First-principles data

| Compound | Space group | Functional | Result |
|---|---|---|---|
| MnLa2SiO6 | P4/mmm, tetragonal | MACE-MPA-0 (machine-learned potential) | volume of the conventional unit cell (Z = 1) 117.7 Å³; volume per atom 11.77 Å³ |
| Na5Ca2Fe3(PO4)6 | P1 | r2SCAN+U | volume of the unit cell 459.6 Å³; number of atoms in the cell 40 |